crystal, space group, system, functional, remark, result
Ti3ZnO, Cmcm, "neutral Zn-site vacancy, 30 atoms/cell", LDA, -, density of states within about 0.4 eV of the Fermi level 0.816 states/eV per atom
Cu2PdGeSe4, I-42m, -, BEEF-vdW, -, density of states within about 0.4 eV of the Fermi level 0.573 states/eV per atom
LiIrBi2O6, R3, "Pb incorporated on the Bi sublattice (site 1 of 2), 1-in-8 replacement", r2SCAN+rVV10+SOC, -, density of states within about 0.4 eV of the Fermi level 0.359 states/eV per atom
Nb5Co6Pt, Immm, -, OFR2, -, density of states within about 0.4 eV of the Fermi level 1.081 states/eV per atom
SnPt4S3Se7, P3m1, -, rev-vdW-DF2, -, density of states within about 0.4 eV of the Fermi level 0.242 states/eV per atom
Ir2AlInO8, P-1, -, LDA, -, density of states within about 0.4 eV of the Fermi level 0.473 states/eV per atom
NbWTiO9, P3m1, -, PBEsol, doubtful: the cell isn't fully relaxed, density of states within about 0.4 eV of the Fermi level 0.634 states/eV per atom; spin polarisation near the Fermi level -4.01 %; largest spin moment on one atom 0.232 μB
GeSi4C4Sn, Cm, "Al incorporated on the Ge sublattice, 1-in-5 replacement", PBEsol, -, density of states within about 0.4 eV of the Fermi level 0.096 states/eV per atom
Sc2SbBi, Pbcm, -, r²SCAN, -, density of states within about 0.4 eV of the Fermi level 0.242 states/eV per atom
TaS, P6_3/mmc, -, PBEsol, -, density of states within about 0.4 eV of the Fermi level 0.557 states/eV per atom; highest zone-centre vibration of the computed cell 393.0 cm⁻¹
Mg12Zn2In3Ga, P-6, ε_biax = +2% in the (10-10) plane, AM05, -, density of states within about 0.4 eV of the Fermi level 0.400 states/eV per atom
trigonal BaSi2, P-3m1, -, rVV10, -, density of states within about 0.4 eV of the Fermi level 0.320 states/eV per atom
C4N5S3, P-1, +1% axial strain in the [010] direction, r2SCAN+D3(BJ), -, density of states within about 0.4 eV of the Fermi level 0.182 states/eV per atom
Ni8As2P, C2/m, ε_biax = -1.6% in the (001) plane, PBEsol, -, "density of states within about 0.4 eV of the Fermi level 0.560 states/eV per atom; energy relative to the unstrained cell 4.568 meV/atom; mean in-plane stress, positive in tension -4.197 GPa"
Hf5CuSb3, P63/mcm, "neutral Hf-on-Sb antisite, 36-atom cell", HSE06, -, density of states within about 0.4 eV of the Fermi level 0.481 states/eV per atom
MgNbFeNi, F-43m, -, BEEF-vdW, -, density of states within about 0.4 eV of the Fermi level 0.887 states/eV per atom